Calculations on LaY3P4 [Pm-3m] with DFT-PBEsol yield an average linear thermal expansion coefficient at room temperature of 9.250 10⁻⁶/K, an average Grüneisen parameter at room temperature of 1.449, a constant-pressure heat capacity at room temperature of 186.08 J/(mol K) and an entropy at 298.15 K of 233.36 J/(mol K).
Calculations on Mg3SiO4F2 [Pnma] with DFT-r2SCAN yield a vibrational contribution to the entropy at 50 K of 3 J/(mol K), a vibrational contribution to the entropy at 100 K of 23 J/(mol K), a vibrational contribution to the entropy at 200 K of 87 J/(mol K), a vibrational contribution to the entropy at 298 K of 150 J/(mol K), a vibrational contribution to the entropy at 600 K of 292 J/(mol K) and a vibrational contribution to the entropy at 1000 K of 412 J/(mol K).